Calculated properties

MACE-MPA-0 (machine-learned potential) gives Mn$_3$V$_9$Si$_4$ (No. 221) (remark: doubtful: the cell and its end members may not have kept one structure) an energy of mixing ΔE$_{mix}$ (reference states: Mn$_3$Si and V$_3$Si, both in space group Fm-3m) of 32.78 meV/atom.